formula & symmetry & case & functional & surface energy σ [J/m2] \\
\hline
La$_{2}$Mo$_{2}$O$_{9}$ (011) & P1 & - & r2SCAN & 0.59 \\
CaAl$_{2}$O$_{4}$ (001) & P2$_{1}$/m & - & r2SCAN & 1.29 \\
CaMg$_{8}$Hg$_{15}$Cd$_{8}$S$_{32}$ (102) & I$\bar{4}$ & - & r2SCAN & 0.41 \\
Zr$_{5}$AlSn$_{2}$ (101) & I4/mcm & - & r2SCAN & 1.66 \\
LaGdAl$_{2}$O$_{6}$ (10$\bar{1}$4) & R32 & - & r2SCAN & 1.52 \\
MoFe$_{3}$Al$_{6}$Si$_{2}$ (001) & P4/nmm & - & PBEsol & 1.68 \\
RhIr$_{3}$ (112) & I4/mmm & RhIr$_{3}$ termination above RhIr$_{3}$ & r2SCAN & 2.48 \\
KAuCl2 & C2/m & (010) surface, 14.8 Å film & HSE06 & 0.10 \\